1. SiGe (#51): PET-OMAD-S (machine-learned potential) conventional cell volume (4 atoms) 84.95 Å³
2. 1T-titanium ditelluride: r2SCAN+rVV10 cell volume V (3 atoms) 82.08 Å³
3. W3Mo (#63): MACE-MPA-0 (machine-learned potential) unit cell volume 254.9 Å³, number of formula units Z 4
4. La8Ru3Ir2 (#12): DFT-r2SCAN volume of the unit cell (26 atoms) 782.1 Å³, volume per atom 30.08 Å³